Calculated properties

[r2SCAN] Mg₄NiPd (P4/mmm): elastic stiffness C11 = 107 GPa, elastic stiffness C12 = 56.3 GPa, elastic stiffness C13 = 52.8 GPa, elastic stiffness C33 = 64.5 GPa, elastic stiffness C44 = 60.8 GPa, elastic stiffness C66 = 50.2 GPa
[PET-OMat-S (machine-learned potential)] Cu₂CdSnS₂Te₂ (Fmm2), pressurized to 0.5 GPa: lowest optical-branch frequency at the BZ center (negative for an imaginary mode) = 43.94 cm⁻¹
[r2SCAN] amorphous AlN, Gd on Al's site, mean over sites, Fermi level at the valence band's top, against hcp Gd and fcc Al (remark: the same calculation in HSE06 failed its lab check in oxides; a learned potential made the glass): formation energy for q = +1 = 0.98 eV, formation energy for q = 0 = 1.03 eV, formation energy for q = -1 = 3.72 eV
[DD-RSH-CAM] ordered Cd₀.₅Mg₀.₅S₀.₅Se₀.₅ (P3m1): computed energy gap = 3.5 eV
[PBEsol+DMFT] TaCo2Al (Fm-3m): maximum dynamically screened moment of a d shell in the paramagnetic state = 0.492 μB, largest equal-time local magnetic moment of any d shell = 1.457 μB, mass enhancement factor = 1.881
[r2SCAN] HfZrFeSi₂ (C2/m): E_f = -0.8 eV/atom
[r2SCAN+rVV10] LaAu3(CN)6·3H2O (P63/mcm): ΔE(VB1–VB2) = 0.00 eV
[PBEsol] Ca₃Mn₂FeO₉ (P3m1): density ρ = 4.574 g cm⁻³, average nearest-neighbor distance = 2.013 angstrom, cell parameter a = 5.282 angstrom, cell parameter along the c axis = 6.461 angstrom, mean bond length between the Ca site and its 12 nearest neighbours = 2.640 angstrom
[r2SCAN] V₂MoIr₉ (P4/mmm): bulk elastic modulus = 352 GPa
[r2SCAN] Ni₆Zn₅Ga (P2/m): PDOS(EF) of nickel 3d orbitals per eV per atom of Ni = 0.33, PDOS(EF) of zinc 3d orbitals per eV per atom of Zn = 0.010, PDOS(EF) of gallium 4s orbitals per eV per atom of Ga = 0.043, PDOS(EF) of gallium 4p orbitals per eV per atom of Ga = 0.32
[r2SCAN+U] MnTeO4 (Cmmm): largest sphere-integrated spin magnetic moment = 4.08 μB
[r2SCAN with HSE06 band edges] potassium orthostannate (P-1), substitutional Cl on the O site, site multiplicity 2, Wyckoff letter i, coordinates 0.13, 0.66, 0.58: (+/0) level relative to the valence band maximum = 3.00 eV, (+/0) level's depth below the conduction band minimum = 1.00 eV, (0/−) level relative to the valence band maximum = 3.31 eV, (0/−) level's depth below the conduction band minimum = 0.69 eV
[PBEsol+DMFT at 600 K with a fixed double counting] Fe₂CoSn (Cmcm), double counting: fixed, bands: pbesol, kelvin: 600: relative DMFT spectral weight of the magnetic ions at the poorer gap edge (taken as 0 for no gap or a gap set by a wide band) = 0.00 %, DMFT lasting moment m averaged over the Fe sites = 2.07 μB
[r2SCAN] Mg4Rh2CoAu (R-3m): total magnetic moment per atom = 0.1 μ_B/atom
[r2SCAN+rVV10 shifted to the HSE06 gap] Cs3La2DyS6 (C2/m): refractive index along c* at a wavelength of 589 nm = 2.19, refractive index nb at 589 nm = 2.28, index of refraction along a at a wavelength of 589 nm = 2.28
[r2SCAN] TiNi₈ (I4/mmm): atomic volume = 11 Å³ per atom
[HSE06] CsLu₂CuS₄ (Cmcm): computed energy gap = 2.1 eV
[r2SCAN+U] BaCoOsO₆ (P312): magnitude of ms(Os) with SOC = 0.39 μB
[r2SCAN with spin–orbit coupling] Sb₃AsTe₆ (P2₁/m) (remark: The undoped crystal's own electrons and holes change the coefficient by 10 μV/K or more up to 10¹⁹ per cm³ at 300 K, up to 10²⁰ at 600 K and up to 10²⁰ at 900 K, and the second set's often at heavier doping and lower temperature too. Those values, of which some even have their sign reversed, hang on the gap, and on giving electrons and holes the same relaxation time. r2SCAN usually makes a gap too narrow. HSE06 gives these bands a gap of 0.28 eV): Seebeck coeff. (intrinsic, 3rd most conductive direction, 300 K) = 35 μV K⁻¹, Seebeck coeff. (intrinsic, 3rd most conductive direction, 600 K) = 29 μV K⁻¹, Seebeck coeff. (intrinsic, 3rd most conductive direction, 900 K) = -58 μV K⁻¹
[r2SCAN+rVV10] tetragonal Nb₄O₅ (101) on a hexagonal HfB₂ (11-20) substrate: ideal work of separation (W_sep) = 2.90 J/m^2, closest atomic contact across the interface = 1.46 angstrom, contact potential difference = -0.698 eV
[r2SCAN+U] Ce₄MoO₁₀ (R-3m): average electron effective mass = 20.00 mₑ
[r2SCAN] scheelite-type lutetium vanadate (I4₁/a): lattice thermal conductivity along the a axis at 300 K from the Boltzmann transport equation with r2SCAN = 6.73 W/(m K), BTE-calculated b-direction phonon thermal conductivity κph at 300 K in r2SCAN = 6.73 W/(m K), c-axis lattice thermal conductivity at 300 K from the Boltzmann transport equation with r2SCAN = 5.42 W/(m K), phonon mean free path at which the normalized cumulative κL reaches 0.5 (BTE with r2SCAN, T = 300 K) = 34.2 nm, r2SCAN-BTE orientationally averaged lattice thermal conductivity at 300 K in the isotopically pure limit = 6.30 W/(m K), four-phonon scattering fraction for heat-carrying modes at 300 K from the Boltzmann transport equation with r2SCAN = 2.9 %; vs experimental value: LuVO4 (zircon type, I41/amd): thermal conductivity = 9.77 W/(m K) (along c)
[r2SCAN] CsNa₂CuS₂ (I4mm), neutral missing Cu atom, 30-site supercell, all Δμ = 0 relative to the elemental phases: formation energy = 1.3 eV
[r2SCAN+U shifted to the HSE06 gap] Mn₂VF₈ (I-42m): static refractive index n(0) = 2.00, ε_inf = 4.00, refractive index at 589 nm = 2.87, birefringence Δn at long wavelengths = 0.043, optical anisotropy Δn (589 nm) = 0.511, direct absorption onset at α = 1 μm⁻¹ = 2.05 eV
[r2SCAN+rVV10] BNH₂Br₂ (Cmc2₁): E_f = -0.7 eV/atom
[r2SCAN] Y₂Sn₃ (P-1): average volume of yttrium atoms by Bader partitioning = 17.8 Å³, average volume of tin atoms by Bader partitioning = 32.4 Å³
[PBEsol] Mg₂ZrPbO₆ (R3), +2% (0001) biaxial strain: atomic volume = 12 Å³ per atom
[r2SCAN+rVV10] Pb₃Se₂Cl₂ (C2/m): hull distance = 71 meV/atom, cohesive energy = 3.42 eV/atom, density ρ = 6.62 g cm⁻³, formation enthalpy with spin-orbit coupling = -0.839 eV/atom
[r2SCAN+U+rVV10] KTi₂Br₆ (C2/m): effective density of states in the valence band at 300 K = 4.3e+20 cm^-3, energy separation to the next valence band of the same spin = 0.44 eV, absolute VBM↑–VBM↓ separation = 2.07 eV
[HSE12s] CuZn2Ge (Pmm2): computed energy gap = 0.0 eV
[r2SCAN] Sc₃Ru₃GeSi₂ (P-62m): number of electrons in occupied 4p states per Ge atom = 2.8, barycentre of the filled part of the Ge 4p band referenced to the Fermi energy = -4.13 eV, number of electrons in occupied 3p states per Si atom = 3.1, barycentre of the filled part of the Si 3p band referenced to the Fermi energy = -2.99 eV
[r2SCAN+SOC] ZrRuAl (Cmcm), (100) surface, 6.1 Å film: near-Fermi-level density of states (DOS, window half-width ≈ 0.2 eV) = 0.684 states/eV per atom